Q: What does r2SCAN give for Rb$_{2}$ScSbS$_{4}$ in P2/m (remark: doubtful)?
A: The electron effective mass m* is 0.83 m0.

Q: What does PBE0 give for substitutional Sc on the Al site neighboring a N self-interstitial in w-AlN?
A: The binding energy of the complex ((Sc$_{\mathrm{Al}}$-N$_{\mathrm{i}}$)$^{+2}$ from Sc$_{\mathrm{Al}}^{0}$ + N$_{\mathrm{i}}^{+2}$, positive if bound) is 0.14 eV, the binding energy of the complex ((Sc$_{\mathrm{Al}}$-N$_{\mathrm{i}}$)$^{+1}$ from Sc$_{\mathrm{Al}}^{0}$ + N$_{\mathrm{i}}^{+1}$, positive if bound) is 0.10 eV, the binding energy of the complex ((Sc$_{\mathrm{Al}}$-N$_{\mathrm{i}}$)$^{0}$ from Sc$_{\mathrm{Al}}^{0}$ + N$_{\mathrm{i}}^{0}$, positive if bound) is 0.57 eV, the binding energy of the complex ((Sc$_{\mathrm{Al}}$-N$_{\mathrm{i}}$)$^{-1}$ from Sc$_{\mathrm{Al}}^{0}$ + N$_{\mathrm{i}}^{-1}$, positive if bound) is 0.69 eV and the binding energy of the complex ((Sc$_{\mathrm{Al}}$-N$_{\mathrm{i}}$)$^{-3}$ from Sc$_{\mathrm{Al}}^{0}$ + N$_{\mathrm{i}}^{-3}$, positive if bound) is 0.87 eV.

Task: estimate the r²SCAN shifted to the HSE06 gap result for Sr2YbOsO6 in P21/c.
Answer: refractive index n for 589 nm light polarised normal to (001) 2.24, a-axis refractive index at 589 nm 2.52 and n (E ∥ b, λ = 589 nm) 2.64

Q: What does PBE0 give for Ni2P in P-62m?
A: The Ni spin moment is 0.00 Bohr magnetons.